compound; space group; functional; result
SnSb2Te4; R-3m; rev-vdW-DF2; "cell volume V (hexagonal axes) 685.4 Å³; number of formula units Z 3"
ErNbO4; C2/c; r²SCAN; cell volume V (Z = 4) 288.0 Å³